crystal & space group & method & avg. on-site spring constant k of Ti [N/m] & avg. on-site spring constant k of P [N/m] & avg. on-site spring constant k of O [N/m] \\
\hline
Ti2O(PO4)2 & P-1 & r²SCAN & 477 & 976 & 342 \\